Calculated properties

At the the study of adsorption in HSE06 (starting from r2SCAN's structures) level, a (0 1 0)-oriented surface of orthorhombic CZSiS (Pmn2_1, orthorhombic) (slab: large) shows an adsorption energy of CO by HSE06 of -0.58 eV.
At the the study of adsorption in HSE06 (starting from r2SCAN+rVV10's structures) level, a (1 0 0)-oriented surface of tetragonal Zr6Li2BCl15 (I4/mmm, tetragonal) (slab: large) shows an adsorption energy of CO by HSE06 of -0.61 eV.